DFT results

Within DFT (r2SCAN), CsRbI2O6 [Pm] is found to have a quadrupole coupling size (Rb) of 5.12 MHz and a highest NQR line (Rb) of 2.75 MHz. Within DFT (r2SCAN), AuNiAs4 [P2_1/c] is found to have a plasma frequency of 4.08 eV, a rms Fermi velocity of 5.07 ×10⁵ m/s, a resistivity times mean free path of 15.9 ×10⁻¹⁶ Ω m², a lowest plasma frequency of 3.97 eV, a highest plasma frequency of 4.17 eV and a resistivity times mean free path along best axis of 15.3 ×10⁻¹⁶ Ω m². Na2Al2O7B2 [P-31c] was studied in r²SCAN with spin–orbit coupling, where its valence spin splitting equals 0.00 meV, its valence spin splitting coefficient α equals 0.00 eV Å, its conduction spin splitting equals 0.00 meV and its conduction spin splitting coefficient α equals 0.00 eV Å. half-Heusler CoTiSb (calculated at 300 K) was studied in DFT (r2SCAN), where its lattice thermal conductivity equals 25 W/(m K), its isotopically pure lattice thermal conductivity equals 26 W/(m K), its lattice thermal conductivity in 100 nm grains equals 13 W/(m K), its lattice thermal diffusivity equals 11 mm²/s, its isochoric heat capacity equals 2.26 MJ/(m³ K) and its heat capacity weighted anharmonic linewidth percent of frequency equals 0.39. When CoTiSb (F-43m) is measured, the thermal conductivity is 25 W/(m K) (half-Heusler, 323 K, undoped). Within r²SCAN+rVV10, orthorhombic Pd2B(110) on a monoclinic PrCuS2(001) substrate (remark: this method failed a lab check: work of separation) is found to have a work of separation of 1.53 J/m². Fe4Zr4Si7 [I4/mmm] was studied in DFT (r2SCAN), where its shear modulus equals 116 GPa and its Young's modulus equals 281 GPa. Within DFT (r2SCAN), NiCo2FeN [P4/mmm] is found to have an interband ε2 (3 eV) of 13 and an interband ε2 (5 eV) of 9.3. VDyKCl6 [P-31c] was studied in r²SCAN+U+rVV10, where its formation energy equals -2.21 eV/atom. Pb2CuNpS5 [Cmc21] was studied in DFT (r2SCAN), where its effective density of valence states at 300 K equals 4e+19 per cm³, its distance to the next valence band of its spin equals 0.04 eV and its distance to the valence top of the other spin equals 0.02 eV. A Si monovacancy in quartz (SiO2) [P3_221] was studied in hybrid DFT (HSE06), where its net spin moment (charge 0) equals 0 μB. Within DFT (r2SCAN), CuNi2Ca2 [Immm] is found to have a volume of 18.2 Å³/atom. RuMnCaO6 [P312] was studied in r²SCAN+U, where its permittivity at 633 nm (ε1) equals 9.6 and its permittivity at 633 nm (ε2) equals 5.7. AlAuSr [P4/nmm] was studied in DFT (r2SCAN), where its colour CIELAB (L*) equals 81, its colour CIELAB (a*) equals 0.00, its colour CIELAB (b*) equals -5 and its colour CIELAB (C*) equals 5. FeNiPd4 [C2/m] was studied in DFT (r2SCAN), where its elastic constant (C11) equals 311 GPa, its elastic constant (C12) equals 104 GPa, its elastic constant (C13) equals 142 GPa, its elastic constant (C22) equals 282 GPa, its elastic constant (C23) equals 144 GPa and its elastic constant (C33) equals 239 GPa. In3YSe4 [R-3m] was studied in r²SCAN+rVV10, where its shear modulus equals 21.7 GPa, its Young's modulus equals 56.1 GPa, its Poisson ratio equals 0.29, its density equals 5.76 g/cm³, its hydrostatic bulk modulus equals 45.0 GPa and its universal anisotropy index equals 0.55. The (100) face of LiCl2 [P-1] (17.5 Å thick film) was studied in BLYP+D3, where its surface ionization energy equals 6.67 eV. Within r²SCAN+rVV10 with HSE06 band edges, a β-TeO3(01-12)/ferroelectric orthorhombic zirconia(100) heterostructure is found to have a valence offset (film less substrate) of -1.44 eV and a conduction offset (film less substrate) of -3.80 eV. The (021) face of C6H4AgN5 [P-1] (outermost layer H, subsurface AgCNH2, from the bulk band edges) was studied in hybrid DFT (HSE06), where its surface electron affinity equals 2.51 eV. In3AsS3 [Cm] was studied in HSE06 with spin–orbit coupling, where its undoped Seebeck coefficient with scattering by density of states (900 K) equals -675 μV/K. NpMgRbBr6 [P-31c] was studied in r²SCAN+U, where its mean Bader charge (Rb) equals 0.88 e, its mean Bader charge (Mg) equals 1.72 e, its mean Bader charge (Np) equals 2.01 e and its mean Bader charge (Br) equals -0.77 e. Within hybrid DFT (HSE06), HgMg3STe3 [P3m1] is found to have a calculated smallest direct gap of 1.377 eV and a hole mass (harmonic mean over directions) of 0.287 m_e. Within DFT (r2SCAN), AuNi2Sr2 [Immm] is found to have an interband ε2 (3 eV) of 9.1 and an interband ε2 (5 eV) of 3.5. Within r²SCAN+rVV10, non-crystalline Si0.73P0.16B0.11Ox (remark: a learned potential made the glass) is found to have a harmonic heat capacity (500 K) of 0.983 J/(g K) and a harmonic heat capacity (600 K) of 1.05 J/(g K). The (100) face of PdMnYSi2 [I-4m2] (8.0 Å thick film) was studied in optPBE-vdW, where its work function equals 4.37 eV. Within HSE06 with spin–orbit coupling, holes in the valence band of BiAlNi2Zr2 [I-42d] is found to have a Seebeck coefficient at 900 K (doping 1e+18 per cm³) of -249 μV/K, a Seebeck coefficient at 900 K (doping 1e+19 per cm³) of 85 μV/K, a Seebeck coefficient at 900 K (doping 1e+20 per cm³) of 394 μV/K and a Seebeck coefficient at 900 K (doping 1e+21 per cm³) of 213 μV/K. Within DFT (r2SCAN), KLiMnN2 [C2/m] is found to have a mean spins with what they induce (Mn) of 2.3 μB. Within DFT-PBEsol, chalcopyrite BeSiN2 is found to have a lowest optical phonon at the zone centre (negative if imaginary) of 433.2 cm⁻¹, a mean electronic relative permittivity of 4.618, a long-wavelength refractive index (mean over directions) of 2.149 and a birefringence (extraordinary less ordinary index) of 0.010. Within DFT (r2SCAN), OsBaRb2O6 [R-3] is found to have an electron density of states mass of 2.2 m_e, an effective density of conduction states at 300 K of 8e+19 per cm³, a distance to the next conduction band of 0.63 eV, a hole mass of 5.0 m_e, a hole density of states mass of 17 m_e and an effective density of valence states at 300 K of 1.8e+21 per cm³. Rb3YB2O6 [P-3m1] was studied in DFT (r2SCAN), where its field gradient Vzz (O) equals -6.84 ×10²¹ V/m², its field gradient's asymmetry (O) equals 0.62, its quadrupole coupling size (O) equals 4.23 MHz and its highest NQR line (O) equals 1.19 MHz. CeHf7O16 [P-1] (at 600 K) was studied in DFT (r2SCAN), where its lattice thermal conductivity (a) equals 3.1 W/(m K), its lattice thermal conductivity (b) equals 3.0 W/(m K) and its lattice thermal conductivity (c) equals 2.7 W/(m K). Within DFT (r2SCAN), SnAu2La2Ge [P3m1] is found to have an electrons per atom (filled shells, Ge 4p) of 3.1 and a band centre from the Fermi level (filled shells, Ge 4p) of -2.70 eV. HfSc2Mn3Ge3 [Amm2] was studied in DFT (r2SCAN), where its formation energy equals -0.67 eV/atom.